When trigonal NiPdInSb in P3m1, #156 is calculated with r²SCAN, the conventional cell volume (Z = 1) is 74.44 Å³.

We ran EAM (force field) on monoclinic Cu$_5$Pt$_3$Ni$_6$ in Cm, #8 and found that its conventional cell volume (28 atoms) is 329.9 Å³.

When hexagonal TaPbSe$_2$ in P$\bar{6}$m2, #187 is calculated with MS-PBEl, the conventional cell volume is 98.45 Å³ and the number of atoms in the cell is 4.

We ran r²SCAN on AuCu3-type YIn$_3$ and found that its conventional cell volume is 98.33 Å³ and its number of formula units Z is 1.

When tetragonal KCo$_2$As$_2$ in I4/mmm, #139 is calculated with r²SCAN, the conventional cell volume is 191.3 Å³ and the number of atoms in the cell is 10.

When trigonal Ni$_2$Ru(CN)$_6$ in P$\bar{3}$1m, #162 is calculated with r²SCAN, the conventional cell volume (Z = 1) is 193.7 Å³.

When GeO2 in P6422 is calculated with SevenNet-l3i5 (machine-learned potential), the conventional cell volume (9 atoms) is 151.0 Å³.

When monoclinic LaAl$_3$Te$_6$ in C2/c, #15 is calculated with r²SCAN+rVV10, the conventional cell volume (Z = 4) is 1326 Å³.

When CsCl-type ruthenium monosilicide is calculated with GGA-PBEsol, the conventional cell volume (Z = 1) is 24.66 Å³.

When rhombohedral BeB$_2$O$_4$ in R$\bar{3}$, #148 is calculated with GGA-PBEsol, the conventional cell volume (hexagonal axes) is 895.9 Å³ and the number of atoms in the cell is 126.

When monoclinic Co$_6$Cu in C2/m, #12 is calculated with GGA-PBEsol, the conventional cell volume is 147.5 Å³ and the number of atoms in the cell is 14.

We ran r²SCAN+rVV10 on monoclinic ZnBe$_2$Te$_3$ in Cc, #9 and found that its conventional cell volume is 580.3 Å³, its number of formula units Z is 4 and its volume per atom is 24.18 Å³.

We ran HSE on W4Ru6NiPt in P1 and found that its conventional cell volume is 169.7 Å³ and its number of formula units Z is 1.

We ran LDA on InGaSb2 in P3m1 and found that its conventional cell volume (4 atoms) is 123.0 Å³.

We ran SCAN on tetragonal WTc$_2$O$_7$ in I$\bar{4}$m2, #119 and found that its conventional cell volume (Z = 2) is 254.0 Å³.

We ran MEAM (force field) on Cr in Im-3m and found that its conventional cell volume is 23.91 Å³ and its number of atoms in the cell is 2.

We ran HSE on rhombohedral CaCu$_2$Ga in R$\bar{3}$m, #166 and found that its conventional cell volume (hexagonal axes, 12 atoms) is 234.2 Å³.

We ran r²SCAN+rVV10 on orthorhombic K$_2$SiAs$_2$ in Ibam, #72 and found that its conventional cell volume is 579.4 Å³ and its number of atoms in the cell is 20.

When tetragonal Be$_2$B$_3$P$_7$O$_{24}$ in P$\bar{4}$, #81 is calculated with r²SCAN+rVV10, the conventional cell volume (72 atoms) is 990.7 Å³.

When tetragonal CoPtNiCuAl$_4$ in I4mm, #107 is calculated with MACE-MPA-0 (machine-learned potential), the conventional cell volume (Z = 4) is 410.2 Å³ and the volume per atom is 12.82 Å³.

We ran r²SCAN+rVV10 on hexagonal CsTbS$_2$ in P6$_3$/mmc, #194 and found that its conventional cell volume is 230.1 Å³ and its number of atoms in the cell is 8.

When rhombohedral Ni$_3$Zn$_3$Ga in R$\bar{3}$m, #166 is calculated with PET-OMat-S (machine-learned potential), the conventional cell volume (hexagonal axes, Z = 3) is 282.4 Å³.

We ran PET-OMat-S (machine-learned potential) on orthorhombic Ca$_2$CuBi in Immm, #71 and found that its conventional cell volume (Z = 2) is 216.5 Å³ and its volume per atom is 27.06 Å³.

When monoclinic Tl$_4$U$_3$PuO$_{12}$ in C2/m, #12 is calculated with r²SCAN+U, the conventional cell volume is 653.2 Å³ and the number of formula units Z is 2.

We ran EAM (force field) on trigonal FeCo$_5$Pd$_2$ in P3m1, #156 and found that its conventional cell volume (8 atoms) is 98.09 Å³.

We ran r²SCAN+U+rVV10 on Ba3VO5 in I4/mcm and found that its conventional cell volume (36 atoms) is 618.1 Å³.

We ran PET-MAD-S 1.6 (machine-learned potential) on rhombohedral FrRb$_2$Ag$_3$As$_2$ in R$\bar{3}$m, #166 and found that its conventional cell volume (hexagonal axes) is 762.8 Å³ and its number of atoms in the cell is 24.

We ran BLYP on orthorhombic Mn$_3$B$_4$ in Immm, #71 and found that its conventional cell volume is 115.6 Å³ and its number of atoms in the cell is 14.

When hexagonal ZrGe$_2$ (zirconium digermanide) in P6$_2$22, #180 is calculated with LDA, the conventional cell volume is 154.8 Å³, the number of formula units Z is 3 and the volume per atom is 17.20 Å³.

When orthorhombic TiRh$_2$Sn$_2$ in Pmmn, #59 is calculated with r²SCAN, the conventional cell volume (10 atoms) is 183.9 Å³ and the volume per atom is 18.39 Å³.

When tetragonal LiMoSi in P4/nmm, #129 is calculated with GGA-PBEsol, the conventional cell volume is 95.28 Å³ and the number of formula units Z is 2.

When RbLiTa2O6 in Pmm2 is calculated with MACE-MPA-0 (machine-learned potential), the conventional cell volume (10 atoms) is 132.7 Å³.